Calculated properties

[r2SCAN meta-GGA] Sr3Sc2HfO9 (P-3m1): unit-cell volume (15 atoms) = 208.8 Å³
[r2SCAN meta-GGA] Al3Fe5MnTiW2 (I-4m2): unit-cell volume (24 atoms) = 291.6 Å³
[PBE+U] MnVFeO4 (C2/c): unit-cell volume (28 atoms) = 321.2 Å³
[r2SCAN meta-GGA] Al2WO6 (aluminum tungsten oxide) (P4_2/mnm): unit-cell volume = 173.0 Å³, number of atoms in the cell = 18
[SevenNet-l3i5 (machine-learned potential)] C8HfNb2Ta4Ti (P-1): unit-cell volume = 181.3 Å³, number of atoms in the cell = 16
[PET-MAD-S 1.6 (machine-learned potential)] Sc4Ru (I4/m): unit-cell volume (Z = 2) = 216.3 Å³
[PET-OMat-S (machine-learned potential)] tungsten trisulfide (WS3) (P4/mbm) (remark: doubtful: it relaxed to a cell whose proportions differ from the given one's by over 8%): unit-cell volume (Z = 4) = 643.3 Å³
[PBE+U] layered perovskite potassium tetrafluoromanganate(II): unit-cell volume (14 atoms) = 237.8 Å³
[HSE06 hybrid DFT] PdPtAgZn (I4/mmm): unit-cell volume (Z = 4) = 243.9 Å³, volume per atom = 15.24 Å³
[SevenNet-0+D3(BJ) (machine-learned potential)] bismuth trifluoride (BiF3) (P6_3/mmc): unit-cell volume (Z = 2) = 103.2 Å³
[r2SCAN meta-GGA] MgNH (P6/m): unit-cell volume = 425.5 Å³, number of formula units Z = 12
[DFT (PBE)] Ga3InP2Sb2 (R3m): unit-cell volume (hexagonal axes) = 642.9 Å³, number of atoms in the cell = 24
[PET-MAD-S 1.6 (machine-learned potential)] BaPbSeTe (R3m): unit-cell volume (hexagonal axes, 12 atoms) = 430.4 Å³, volume per atom = 35.87 Å³
[DFT-LDA] Sr2Cu3S3O2 (Imm2): unit-cell volume (20 atoms) = 321.9 Å³
[r2SCAN meta-GGA] CuKSe2Te2 (P2_12_12_1): unit-cell volume (Z = 4) = 715.2 Å³
[PBE+D3(BJ)] 2H delafossite copper indium oxide: unit-cell volume = 113.3 Å³, number of formula units Z = 2, volume per atom = 14.16 Å³
[DFT (PBEsol)] face-centered cubic iridium: unit-cell volume (4 atoms) = 56.32 Å³
[r2SCAN meta-GGA] NiPd3Cu2 (P-3m1): unit-cell volume = 79.38 Å³, number of formula units Z = 1
[MS-B86bl] CaCo2As2 (calcium cobalt arsenide) (P-3m1): unit-cell volume (Z = 1) = 88.17 Å³
[HSE06+D3(BJ)] C16H8N2 (P-1) (remark: doubtful: the cell isn't fully relaxed): unit-cell volume = 268.2 Å³, number of formula units Z = 1
[r2SCAN+D4] EuGeS4Zn (Fddd): unit-cell volume (Z = 32) = 5024 Å³
[HSEsol+SOC] FSSr (C2/m): unit-cell volume = 227.1 Å³, number of atoms in the cell = 12
[DFT (PBEsol)] CaSc2ZrO6 (calcium scandium zirconium oxide) (R-3): unit-cell volume (hexagonal axes) = 396.8 Å³, number of formula units Z = 3
[rev-vdW-DF2] CsCl-type AlIr: unit-cell volume = 27.16 Å³, number of atoms in the cell = 2